First-principles data

TiRu4Pt (F-43m) / PBEsol+DMFT / electronic heat capacity coefficient γ: 29.418 mJ/(mol K²)
Li2ScRuO6 (Fm-3m) / PBEsol+DMFT / electronic heat capacity coefficient γ: 9.99 mJ/(mol K²)